DFT (r2SCAN) run on CsBe4(BO3)3 [Pnma], at 600 K finished: ω at 50% κ_ph accumulation (100 nm grains) = 168 cm⁻¹, ω at 90% κ_ph accumulation (100 nm grains) = 552 cm⁻¹
r2SCAN+rVV10 run on NbW3Te6Se2 [Pmm2] finished: average interband ε₂ between 800 and 2500 nm = 1.7
DFT (r2SCAN) run on Sr3MgIn [Cmcm] finished: reflectance at 450 nm = 56 %, reflectance at 550 nm = 52 %, reflectance at 633 nm = 59 %, reflectance at 650 nm = 62 %
vdW-DF2 run on SrYO2I [I4mm] finished: harmonic mean of the directional hole effective masses = 2.932 m_0
DFT (r2SCAN) run on ordered Ag3In0.2Ga0.8 [P4/mmm, #123] finished: ratio of absorption cross-section to particle volume for a small sphere suspended in water at wavelengths of 400 to 700 nm = 26 μm²/μm³, ratio of absorption cross-section to particle volume for a small sphere suspended in water at wavelengths of 700 to 1350 nm = 1.3 μm²/μm³
DFT (r2SCAN) run on La4Ga3Sn [Pmm2] finished: E_f = -0.76 eV/atom
r2SCAN+rVV10 run on Fm-3m Au(100) on I4/mmm Ba3In2O6(001) (remark: this method failed a lab check: work of separation) finished: work of separation W_sep = 0.86 J/m2
SOGGA run on tulameenite (FePt2Cu) finished: electronic DOS in a window of about ±0.2 eV centered on the Fermi energy = 0.629 states/eV per atom, average band velocity magnitude at E_F = 5.128 10⁵ m/s, spin polarization around the Fermi energy = -16.67 %, maximum spin magnetic moment on a single atom = 2.881 μ_B
hybrid DFT (HSE06) run on BaCuCrSe3 [Cmcm] finished: computed E_g (direct) = 0.59 eV
DFT (r2SCAN) run on Sc3GaN [Cmcm, #63] finished: Sc 3d PDOS at E_F (states/eV/Sc atom) = 0.61, Ga 4s PDOS at E_F (states/eV/Ga atom) = 0.009, Ga 4p PDOS at E_F (states/eV/Ga atom) = 0.12, N 2p PDOS at E_F (states/eV/N atom) = 0.022
DFT (r2SCAN) run on Zr2CuZn16 [R3m, #160] finished: ratio of absorption cross-section to particle volume for a small sphere suspended in water at wavelengths of 400 to 700 nm = 10 μm²/μm³, ratio of absorption cross-section to particle volume for a small sphere suspended in water at wavelengths of 700 to 1350 nm = 5.1 μm²/μm³
r2SCAN+rVV10 run on Sr2RhGa [R3m, #160] finished: avg. Bader charge (Sr) = 0.92 e, avg. Bader charge (Rh) = -1.56 e, avg. Bader charge (Ga) = -0.29 e